{"formula": "Pt8Zn2Sb", "sg": "C2/m", "xc": "r²SCAN", "number of electrons in occupied 5d states per Pt atom": 9.1, "platinum 5d band centre (filled states only, Fermi level at zero) [eV]": -3.25, "number of electrons in occupied 3d states per Zn atom": 10, "zinc 3d band centre (filled states only, Fermi level at zero) [eV]": -7.24, "number of electrons in occupied 5s states per Sb atom": 1.6, "antimony 5s band centre (filled states only, Fermi level at zero) [eV]": -10.60}
{"formula": "(2 1 0) rocksalt NaBr surface", "case": "top layer half a layer of NaBr, then NaBr", "xc": "r2SCAN+rVV10", "filled surface-state position with respect to the VB maximum [eV]": 0.13, "mean of the two principal surface stresses (tension positive) [N/m]": 0.2}
{"formula": "Zn5Ga16Ge3As24", "sg": "P2", "xc": "r²SCAN", "shear modulus G [GPa]": 39, "Young modulus [GPa]": 99}
{"formula": "La3CS2", "sg": "Fddd", "xc": "r²SCAN", "r²SCAN adhesion energy per unit area on aluminum (111) [J m-2]": 1.01, "interfacial energy with Al(111) (r2SCAN) [J m-2]": 0.56, "W_ad/W_coh with Al(111) (r2SCAN)": 0.535}
{"formula": "Mg2CoRhAs2", "sg": "Ibam", "xc": "r²SCAN", "As quadrupolar coupling constant C_Q (absolute value) [MHz]": 68.1, "highest-frequency As NQR line [MHz]": 34.3}
{"formula": "CsZnSnCl5", "sg": "C2/c", "xc": "r2SCAN+rVV10", "ΔE_hull [meV/atom]": 61, "E_coh per atom [eV atom⁻¹]": 3.13, "theoretical density [g/cc]": 3.21, "formation energy E_f calculated with spin–orbit coupling (SOC) [eV atom⁻¹]": -1.560}
{"formula": "Zr2NiAl3", "sg": "P63/mmc", "xc": "r²SCAN", "mean Bader basin volume V_Bader of Zr [Å^3]": 16.5, "mean Bader basin volume V_Bader of Ni [Å^3]": 21.5, "mean Bader basin volume V_Bader of Al [Å^3]": 15.0}
{"formula": "SrAu2SnS4", "sg": "I222", "case": "electrons", "xc": "r2SCAN + SOC", "largest ratio of power factor to scattering time at 300 K [×10¹⁰ W/(m K² s)]": 2.7, "largest ratio of power factor to scattering time at 600 K [×10¹⁰ W/(m K² s)]": 6.6, "largest ratio of power factor to scattering time at 900 K [×10¹⁰ W/(m K² s)]": 11}
{"formula": "AuBe5-type HfNi5", "xc": "HSE", "lowest ω_opt(Γ) (< 0 if imaginary) [cm-1]": 122.6}
{"formula": "Ba2Ir3O9", "sg": "I23", "xc": "r²SCAN", "remark": "without LO-TO splitting", "highest phonon wavenumber at q = 0 (without LO–TO splitting) [cm-1]": 665}
{"formula": "FrCr5Te8", "sg": "C2/m", "xc": "HSE", "calculated bandgap E_g for a single spin orientation [eV]": 1.47}
{"formula": "WTa3S7Te", "sg": "Pm", "xc": "rev-vdW-DF2", "volume per atom [Å^3/atom]": 20.1}